Calculated properties

Formula, Symmetry, Method, Result
orthorhombic PtSnMn2Cu4S8, "Amm2, orthorhombic", MACE-MPA-0 (machine-learned potential), volume of the unit cell (Z = 2) 625.7 Å³
V2CP MAX phase, -, DFT-r2SCAN, volume of the unit cell 88.16 Å³; number of atoms in the cell 8
Ni2GeP5, C2/m, DFT-r2SCAN, volume of the unit cell (32 atoms) 487.4 Å³; volume per atom 15.23 Å³
trigonal Ti3HfC2, "P-3m1, trigonal", DFT-r2SCAN, volume of the unit cell 169.2 Å³; number of formula units Z 2
O1-NiO2, -, SCAN+rVV10, volume of the unit cell (3 atoms) 29.17 Å³
In4NSb2As, Pmm2, DFT-PBEsol, volume of the unit cell 217.8 Å³; number of atoms in the cell 8
rhombohedral NbSe2, "R-3m, rhombohedral", r2SCAN+D3(BJ), volume of the unit cell (hexagonal axes) 201.4 Å³; number of formula units Z 3
TiRu2O6, P42/mnm, DFT-r2SCAN, volume of the unit cell 190.1 Å³; number of formula units Z 2; volume per atom 10.56 Å³
cubic ordered Ga0.75Al0.25N, "P-43m, cubic", DFT-PBEsol, volume of the unit cell (8 atoms) 89.09 Å³; volume per atom 11.14 Å³
zinc-blende AlN, -, PET-OMat-S+D3(BJ) (machine-learned potential), volume of the unit cell (Z = 4) 83.50 Å³; volume per atom 10.44 Å³
tetragonal Cs5P5Se12, "P-4, tetragonal", DFT-r2SCAN, volume of the unit cell 1533 Å³; number of formula units Z 2
In2Mn2N3Cl3, P-6m2, PET-OMat-S (machine-learned potential), volume of the unit cell 168.4 Å³; number of formula units Z 1; volume per atom 16.84 Å³
rhombohedral Bi2Te3, "R-3m, rhombohedral", PET-OMAD-S+D3(BJ) (machine-learned potential), volume of the unit cell (hexagonal axes) 473.3 Å³; number of formula units Z 3
cubic In2Sc6O, "Fm-3m, cubic", DFT-PBEsol, volume of the unit cell (Z = 4) 700.0 Å³
orthorhombic AgCu3V6, "Amm2, orthorhombic", PET-OMat-S (machine-learned potential), volume of the unit cell 269.3 Å³; number of formula units Z 2
rhombohedral Al2In3P2As3, "R3m, rhombohedral", DFT-PBEsol, "volume of the unit cell (hexagonal axes, 30 atoms) 747.5 Å³"
hexagonal Cd3PrP3, "P63/mmc, hexagonal", DFT-r2SCAN, volume of the unit cell 338.2 Å³; number of formula units Z 2
W3N2, R-3m, SevenNet-0 (machine-learned potential), "volume of the unit cell (hexagonal axes, 15 atoms) 171.7 Å³; volume per atom 11.45 Å³"
rhombohedral GaCuAuLa, "R3m, rhombohedral", MACE-MPA-0 (machine-learned potential), volume of the unit cell (hexagonal axes) 258.9 Å³; number of formula units Z 3
orthorhombic Al2Sr5Si2N8, "Pbcn, orthorhombic", DFT-r2SCAN, volume of the unit cell (68 atoms) 976.5 Å³; volume per atom 14.36 Å³
Ag4SrP2, R-3m, DFT (LDA), volume of the unit cell (hexagonal axes) 387.1 Å³; number of atoms in the cell 21
Sr2GaSbO6, I4/m, DFT-r2SCAN, volume of the unit cell 244.0 Å³; number of atoms in the cell 20
B2 CoFe, -, DFT (LDA), volume of the unit cell 21.13 Å³; number of atoms in the cell 2
BeHgGe2N4, C222, PET-MAD-S 1.6 (machine-learned potential), volume of the unit cell 259.1 Å³; number of atoms in the cell 16
orthorhombic Ni2PtCoSi5, "Imm2, orthorhombic", DFT-r2SCAN, volume of the unit cell 239.2 Å³; number of atoms in the cell 18
tetragonal OsTiP, "P4/nmm, tetragonal", r2SCAN+rVV10, volume of the unit cell (6 atoms) 86.88 Å³; volume per atom 14.48 Å³
hexagonal Sn3Pt2, "P63/mmc, hexagonal", DFT-r2SCAN, volume of the unit cell 216.3 Å³; number of atoms in the cell 10
Pt3CuNi4, Pmm2, MACE-MPA-0 (machine-learned potential), volume of the unit cell (8 atoms) 104.3 Å³
rhombohedral Zn2CsBO3Cl2, "R32, rhombohedral", MACE-MPA-0+D3(BJ) (machine-learned potential), volume of the unit cell (hexagonal axes) 618.7 Å³; number of formula units Z 3
rhombohedral ordered Ta0.5Nb0.5C, "R-3m, rhombohedral", DFT (LDA), "volume of the unit cell (hexagonal axes, 12 atoms) 129.8 Å³; volume per atom 10.81 Å³"
monoclinic In3Ti4B2, "Pm, monoclinic", DFT-r2SCAN, volume of the unit cell (Z = 6) 854.3 Å³
orthorhombic FeTlF3, "Cmmm, orthorhombic", r2SCAN+U, volume of the unit cell (Z = 2) 146.2 Å³